Simulation summary

1. Cd3ZnSe4 in P-43m: DFT (PBEsol) unit-cell volume (8 atoms) 213.0 Å³